DFT results

cubic Y2O3 (Ia-3), Ge on Y's site next to Ge on Y's site; DFT-r2SCAN; trap level E_t − E_v (2+/0) 2.59 eV; trap level E_t − E_v (0/2−) 3.37 eV
CuGaSSe (I212121, no. 24), copper monovacancy (VCu); DD-RSH-CAM; acceptor ionization energy (0/−) 0.06 eV; trap depth E_c − E_t (0/−) 2.24 eV
HfO4Zr (Pc, no. 7), tungsten–scandium defect pair (WHf–ScHf), ordered alloy; DFT-HSE06 (remark: some electrons of Sc_Hf–W_Hf(-4) may be the host's own; some electrons of Sc_Hf–W_Hf(-5) may be the host's own); trap level E_t − E_v (4−/5−) 5.50 eV; trap depth E_c − E_t (4−/5−) 0.08 eV
a-In40O60, substitutional platinum impurity at the indium site (PtIn), site-averaged; DFT-HSE06 (remark: this method failed its lab check; a learned potential made the glass; often metastable); trap level E_t − E_v (+/0) 2.68 eV; donor ionization energy (+/0) -0.56 eV; acceptor ionization energy (0/−) 2.16 eV; trap depth E_c − E_t (0/−) -0.04 eV; trap level E_t − E_v (+/−) 2.42 eV; trap depth E_c − E_t (+/−) -0.30 eV